C7H16AgN3O4 in P-1; r2SCAN+rVV10; effective electron mass along a direction 4° from [010]: 24 m_0
Sc3O4Br in P4/mmm; r²SCAN (remark: doubtful: the cell is unstable against strain in DFT); second-order elastic constant C11: 232.7 GPa; second-order elastic constant C12: 92.20 GPa; second-order elastic constant C13: 17.79 GPa; second-order elastic constant C33: 110.3 GPa; second-order elastic constant C44: -18.61 GPa